Computed values

| crystal | space group | method | Ta 5d partial density of states at the Fermi level per eV per Ta atom | Nb 4d partial density of states at the Fermi level per eV per Nb atom | Rh 4d partial density of states at the Fermi level per eV per Rh atom |
|---|---|---|---|---|---|
| cubic Ta2NbRh | Fm-3m, no. 225 | r²SCAN | 0.42 | 0.29 | 0.54 |